compound  symmetry  theory  V/N [Å^3/atom]
Sr₂SI₂  R3̄m  HSE06+D3  37.5
Y₄NiAu₃  Pmm2  r²SCAN  22.9
CsAcSeS  P2/m  GGA-PBEsol  35.7
UFeGa5  P4/mmm  SevenNet-0 (machine-learned potential)  17.4